Crystal  Space group  Case  Method  Remark  Result
NbTa2CN2  Ama2  -  SevenNet-l3i5 (machine-learned potential)  -  cell volume per atom 11.8 Å3/atom
CaSr2As2  Ibam  -  r2SCAN+rVV10  -  hole eff. mass (b direction) 0.40 m₀; hole effective mass along c 0.57 m₀; hole effective mass along a 5.5 m₀
BaCuPO4Cl  P212121  -  r2SCAN  -  hole effective mass along a 4.3 m₀; hole effective mass along c 9.0 m₀; hole eff. mass (b direction) 9.5 m₀
Fe0.63Si0.18B0.12Nb0.07 glass  -  -  r2SCAN  a learned potential made the glass  harmonic specific heat at 100 K 0.231 J g⁻¹ K⁻¹; harmonic specific heat at 150 K 0.330 J g⁻¹ K⁻¹; harmonic specific heat at 200 K 0.390 J g⁻¹ K⁻¹; harmonic specific heat at 250 K 0.426 J g⁻¹ K⁻¹; harmonic specific heat at 300 K 0.449 J g⁻¹ K⁻¹; harmonic specific heat at 400 K 0.476 J g⁻¹ K⁻¹
Ga4Se3S  C2/m  sheet, 1 layer  r2SCAN+rVV10  -  cleavage energy 0.24 J/m^2
Mg2Al2Se5  P-3m1  -  r2SCAN with spin–orbit coupling  -  intrinsic charge-carrier density (n_i, 900 K) 1.3e+15 per cm³
RbZn2HP2O8  P-1  Cl_O, site 2i at 0.46 0.73 0.98  DD-RSH-CAM  -  trap level E_t − E_v (−1/+1) 6.13 eV; trap depth E_c − E_t (−1/+1) 3.02 eV
KAcNb6Cl18  R3  -  r2SCAN+rVV10  -  E_hull 6 meV atom⁻¹; E_coh 4.52 eV/atom; theoretical density 3.72 g cm⁻³; ΔH_f (incl. SOC) -1.868 eV/atom